First-principles data

Formula; Symmetry; Theory; Mixing enthalpy with respect to Ama2 RbAlS2 and Ama2 RbAlSe2 [meV/atom]
Rb2Al2SeS3; Pm; DFT-HSE06; -1.225